DFT results

compound  symmetry  method  result
Mg32GeSi15  Im-3m  r²SCANh  cell volume 2032 Å³; number of formula units Z 2
Nb5GaSb2  I4/mcm  DFT (r2SCAN)  cell volume 584.3 Å³; number of formula units Z 4
ordered Ta0.5Nb0.5C  P-6m2  DFT (r2SCAN)  cell volume 52.41 Å³; number of atoms in the cell 4
tetragonal Cr2B  -  WC  cell volume (12 atoms) 110.1 Å³; volume per atom 9.177 Å³
VMoSi  F-43m  PET-OMat-S (machine-learned potential)  cell volume (Z = 4) 203.5 Å³
ordered W0.5Mo0.5Pt  Cmmm  DFT (LDA)  cell volume 118.2 Å³; number of atoms in the cell 8; volume per atom 14.78 Å³
WTeO6  R-3  DFT (r2SCAN)  cell volume (hexagonal axes) 291.3 Å³; number of atoms in the cell 24
Cd2SnO4  Pbam  r²SCANh  cell volume 175.8 Å³; number of formula units Z 2; volume per atom 12.56 Å³